We ran DFT (r2SCAN) on Mg4PdPt3 (R-3m) and found that its reflectance (λ = 450 nm) is 64 %, its reflectance (λ = 550 nm) is 64 %, its reflectance (λ = 633 nm) is 68 % and its reflectance (λ = 650 nm) is 68 %.
We ran r2SCAN+rVV10 on SrTa4O11 (P6322) and found that its bulk modulus B is 189 GPa.
We ran r2SCAN+rVV10 on Na8As2Se (C2/m) and found that its effective mass of electrons is 0.14 m_e.
When non-crystalline 62.4ZrO2–15.6Ta2O5–22HfO2 (mol%) is calculated with r2SCAN+rVV10 (remark: a learned potential made the glass), the harmonic heat capacity at 500 K is 0.419 J g⁻¹ K⁻¹ and the harmonic heat capacity at 600 K is 0.433 J g⁻¹ K⁻¹.
We ran DD-RSH-CAM on Sr3Se2Te (P-3m1) (in the Ba3Se2Te lattice) and found that its computed minimum vertical band gap is 3.159 eV.
We ran r2SCAN+U+rVV10 shifted to the HSE06 gap on GaTiI4 (C2/m) and found that its static refractive index n(0) is 2.68, its high-frequency dielectric constant is 7.16, its Δn(λ → ∞) is 0.703, its Δn(589 nm) is 1.169 and its direct absorption edge (α = 1 μm⁻¹) is 1.11 eV.
We ran DFT (r2SCAN) on monoclinic KErW2O8 (at T = 600 K) and found that its single-grain lattice thermal conductivity κl (a axis, 100 nm grain) is 1.4 W/mK, its intragranular κ_lat along the b axis (grain size 100 nm) is 1.1 W/mK and its lattice thermal conductivity along the c axis within a single 100 nm grain is 1.9 W/mK.
When Ag2PdO3 (R32) is calculated with DFT (r2SCAN), the E_form is -0.32 eV atom⁻¹.
When Hf2In3 (P4/m) is calculated with DFT (r2SCAN), the Drude plasma frequency is 3.68 eV, the root-mean-square Fermi velocity is 4.95 ×10⁵ m/s, the resistivity–mean free path product (ρλ) is 19.3 ×10⁻¹⁶ Ω m², the min. plasma freq. is 2.98 eV, the maximum plasma energy ħω_p is 3.99 eV and the ρλ product along the best axis is 17.7 ×10⁻¹⁶ Ω m².
We ran r2SCAN+U on Al3VO6 (R3) and found that its max. atomic moment is 1.53 Bohr magnetons, its volume magnetization μ0M is 0.00 T and its energy of the lowest non-ferromagnetic order relative to the ferromagnetic state is -2 meV per magnetic atom.
We ran HSE06 + spin-orbit coupling on electrons in the conduction band of SrAuScSe3 (P21/m) and found that its Seebeck coefficient (1e+18 cm⁻³ doping, 300 K) is -402 μV K⁻¹, its Seebeck coefficient (1e+19 cm⁻³ doping, 300 K) is -222 μV K⁻¹ and its Seebeck coefficient (1e+20 cm⁻³ doping, 300 K) is -85 μV K⁻¹.
When TaPt2 (I4/mmm) is calculated with DFT (r2SCAN), the stiffness matrix element C11 is 325 GPa, the stiffness matrix element C12 is 284 GPa, the stiffness matrix element C13 is 188 GPa, the stiffness matrix element C33 is 472 GPa, the stiffness matrix element C44 is 98.4 GPa and the stiffness matrix element C66 is 167 GPa.
When CaCu3O4 (Cmmm) is calculated with r2SCAN+U, the E_form is -1.39 eV atom⁻¹.
We ran HSE06 + spin-orbit coupling on hole carriers in HgCd2Se2S (Cmc21) and found that its maximum S²σ/τ at 300 K is 5.9 ×10¹⁰ W/(m K² s), its maximum S²σ/τ at 600 K is 21 ×10¹⁰ W/(m K² s) and its maximum S²σ/τ at 900 K is 40 ×10¹⁰ W/(m K² s).
We ran r2SCAN+rVV10 on a F-43m AlAs(110)/I-42d MgGeP2(101) junction and found that its ideal work of separation (W_sep) is 0.92 J/m2, its shortest interatomic distance across the interface is 2.36 Å and its interface dipole potential is 0.56 eV.
When AgAu10Ga2 (Fmmm) is calculated with DFT (r2SCAN), the mean Ag Bader volume is 19.8 Å^3, the mean Au Bader volume is 20.4 Å^3 and the mean Ga Bader volume is 11.0 Å^3.
We ran DFT (r2SCAN) on Ag3Au2Zn2 (Immm) and found that its Zn-site Vzz is 5.56 ×10²¹ V/m², its EFG asymmetry parameter η at the Zn site is 0.61, its absolute value of eQV_zz/h at the zinc nucleus is 16.4 MHz and its highest Zn NQR frequency is 4.63 MHz.
When Mg4NbO5 (I4/m) is calculated with SG4, the computed energy band gap is 0.00 eV.
We ran DFT (r2SCAN) on Zr4RuZn3 (P4/mmm) and found that its partial DOS of Zr 4d states at EF per eV and Zr atom is 0.44, its partial DOS of Ru 4d states at EF per eV and Ru atom is 0.26 and its partial DOS of Zn 3d states at EF per eV and Zn atom is 0.006.
When a P21/m HfSe3(10-1)/R-3m YOF(0001) junction is calculated with r2SCAN+rVV10, the ideal work of separation (W_sep) is 0.445 J/m2, the shortest interatomic distance across the interface is 2.25 Å and the interface dipole potential is 0.867 eV.
We ran DFT (r2SCAN) on Sr2Au4AlGe3 (P-4m2) and found that its Au 5d PDOS per atom integrated over occupied states is 9.6, its mean energy of the filled gold 5d states measured from the Fermi level is -5.21 eV, its Al 3p PDOS per atom integrated over occupied states is 2.4, its mean energy of the filled aluminum 3p states measured from the Fermi level is -3.31 eV, its Ge 4s PDOS per atom integrated over occupied states is 1.6 and its mean energy of the filled germanium 4s states measured from the Fermi level is -8.64 eV.
When Sr3Sc4O9 (R3) is calculated with DFT (r2SCAN), the stiffness matrix element C15 is -0.2 GPa.
When Cu2GaCrO4 (P-3m1) is calculated with r2SCAN+U, the E_form is -1.67 eV atom⁻¹.
When Sb4Te3Se3 (Cm) is calculated with r2SCAN+rVV10, the total DOS at the Fermi energy calculated with SOC is 0.00 per eV per atom.
We ran hybrid DFT (HSE06) on CaLaAgTe2Se (Cmcm) and found that its computed minimum vertical gap between the valence and conduction bands is 1.70 eV, its computed energy gap including spin-orbit interaction is 1.31 eV and its computed lowest direct energy gap with spin–orbit effects is 1.56 eV.
When BaAu (Cmcm) is calculated with DFT (r2SCAN), the reflectance (λ = 450 nm) is 25 %, the reflectance (λ = 550 nm) is 40 %, the reflectance (λ = 633 nm) is 53 % and the reflectance (λ = 650 nm) is 55 %.
We ran r2SCAN+rVV10 on a (0001)-oriented surface of YAgTeS (R-3m) (outermost layer Ag, subsurface Te) and found that its filled surface-state level above Ev is 0.41 eV and its directionally averaged tensile surface stress is -1.7 N/m.
We ran DFT (r2SCAN) on Ba2SrCa (Immm) and found that its atomization energy per atom is 1.98 eV atom⁻¹ and its calculated density is 2.89 g cm⁻³.
When V6RuGe (Pm-3) is calculated with DFT (r2SCAN), the distance between nearest vanadium atoms is 2.34 Å, the V–Ru nearest-neighbor distance is 2.64 Å and the V–Ge nearest-neighbor distance is 2.65 Å.
We ran DFT (r2SCAN) on Nb3Mo2Mn (Cmmm) and found that its DOS at EF is 0.65 per eV per atom.
When Ni8SiAs2 (C2/m) is calculated with DFT (r2SCAN), the CIELAB lightness L* is 78, the CIE a* is 1, the CIELAB yellow-blue coordinate b* is 9 and the metric chroma C*ab is 9.
We ran PET-OMat-S (machine-learned potential) on PtNi2Ge4 (R-3m) and found that its bulk modulus B is 124 GPa.